PbMn5Cl12 [No. 12] by r²SCAN+U+rVV10 => nearest neighbours (Mn–Cl) 2.54 Å, nearest neighbours (Pb–Cl) 2.85 Å